Q: What does PBEsol give for trigonal scandium carbide (Sc3C2) (#164)?
A: The unit cell volume (5 atoms) is 80.37 Å³.

Task: estimate the r²SCAN result for cubic Cd7Ag intermetallic (#225).
Answer: unit cell volume 667.2 Å³ and number of atoms in the cell 32

Q: What does PBEsol give for cubic F1 Mg2 N1 (#227)?
A: The unit cell volume (64 atoms) is 706.9 Å³.

Task: estimate the r²SCAN result for tetragonal Sc3Pd12Bi intermetallic (#123).
Answer: unit cell volume (16 atoms) 256.8 Å³ and volume per atom 16.05 Å³

Task: estimate the HSE06 result for tetragonal YHfInAl intermetallic (#99).
Answer: unit cell volume (4 atoms) 88.28 Å³

Q: What does r2SCAN+rVV10 give for tetragonal Sb1 Se3 Sn4 (#139)?
A: The unit cell volume is 435.2 Å³ and the number of atoms in the cell is 16.

Task: estimate the rVV10 result for orthorhombic Br1 Co1 Te1 (#59).
Answer: unit cell volume 143.2 Å³ and number of atoms in the cell 6

Task: estimate the PET-OMAD-S (machine-learned potential) result for SnHgSeTe (P4/mmm).
Answer: unit cell volume (4 atoms) 106.8 Å³ and volume per atom 26.71 Å³

Q: What does PET-OMat-S (machine-learned potential) give for orthorhombic HgS (mercury(II) sulfide) (#59)?
A: The unit cell volume (12 atoms) is 356.9 Å³.

Q: What does PBEsol give for monoclinic barium strontium magnesium arsenide (Ba2SrMg2As4) (#12)?
A: The unit cell volume (Z = 2) is 497.2 Å³.

Q: What does PBEsol give for monoclinic Ba2 Ge3 Te1 (#11)?
A: The unit cell volume (Z = 2) is 433.1 Å³ and the volume per atom is 36.09 Å³.

Task: estimate the PET-OMat-S (machine-learned potential) result for orthorhombic yttrium nickel germanide (YNi4Ge) (#65).
Answer: unit cell volume (Z = 2) 168.4 Å³ and volume per atom 14.04 Å³

Task: estimate the r2SCAN+rVV10 result for rhombohedral Sr2IrZn intermetallic (#160).
Answer: unit cell volume (hexagonal axes) 383.4 Å³, number of atoms in the cell 12 and volume per atom 31.95 Å³

Q: What does PBEsol give for Ta2GaC MAX phase (P63/mmc)?
A: The unit cell volume is 111.8 Å³ and the number of atoms in the cell is 8.

Q: What does PBE give for cubic WNi2Al intermetallic (#225)?
A: The unit cell volume is 206.7 Å³ and the number of atoms in the cell is 16.

Task: estimate the PET-OMat-S (machine-learned potential) result for tetragonal Nb4Pb3 intermetallic (#139).
Answer: unit cell volume (Z = 2) 311.8 Å³

Task: estimate the RPBE result for V2CN (R-3m).
Answer: unit cell volume (hexagonal axes) 108.6 Å³, number of formula units Z 3 and volume per atom 9.051 Å³

Task: estimate the r²SCAN result for orthorhombic barium strontium bismuth bromide (Ba3Sr9Bi4Br12) (#47).
Answer: unit cell volume 1138 Å³ and number of atoms in the cell 28

Task: estimate the PBEsol result for V6As5P (P-62m).
Answer: unit cell volume 173.4 Å³, number of atoms in the cell 12 and volume per atom 14.45 Å³

Task: estimate the r²SCAN result for cubic manganese iridium selenide (MnIr2Se4) (#227).
Answer: unit cell volume (Z = 8) 1180 Å³ and volume per atom 21.07 Å³

Task: estimate the r²SCAN result for tetragonal strontium thorium vanadium oxide (SrThV2O8) (#119).
Answer: unit cell volume 356.4 Å³ and number of atoms in the cell 24

Q: What does WC give for tetragonal strontium gold palladium silicide (SrAuPdSi2) (#119)?
A: The unit cell volume (10 atoms) is 189.0 Å³.

Task: estimate the r2SCAN+rVV10 result for Al3PAsSb (P3m1).
Answer: unit cell volume 143.8 Å³, number of formula units Z 1 and volume per atom 23.96 Å³

Task: estimate the PET-MAD-S 1.6 (machine-learned potential) result for rhombohedral As2 In7 Sb5 (#160).
Answer: unit cell volume (hexagonal axes) 1387 Å³ and number of formula units Z 3

Task: estimate the r²SCAN result for tetragonal Hf5Ni3 intermetallic (#123).
Answer: unit cell volume (Z = 1) 138.9 Å³ and volume per atom 17.36 Å³

Q: What does HSE06 give for hexagonal Nb3Co2In3 intermetallic (#189)?
A: The unit cell volume is 138.4 Å³ and the number of formula units Z is 1.

Task: estimate the PET-OMat-S (machine-learned potential) result for beta-trigermanium tetranitride (#176).
Answer: unit cell volume (Z = 2) 177.8 Å³ and volume per atom 12.70 Å³

Task: estimate the r²SCAN result for monoclinic Ge3 Mg2 O8 (#12).
Answer: unit cell volume 269.4 Å³ and number of atoms in the cell 26

Q: What does r²SCAN give for hexagonal perovskite rubidium nickel trichloride?
A: The unit cell volume (Z = 2) is 249.1 Å³ and the volume per atom is 24.91 Å³.

Q: What does r2SCAN+rVV10 give for TaCo (Pnma)?
A: The unit cell volume (8 atoms) is 111.6 Å³.

Q: What does PBEsol give for tetragonal barium vanadium tin oxide (BaV2SnO6) (#123) (remark: doubtful)?
A: The unit cell volume is 115.2 Å³ and the number of atoms in the cell is 10.

Q: What does r²SCAN give for cubic Y3Mg intermetallic (#221)?
A: The unit cell volume (Z = 1) is 122.2 Å³.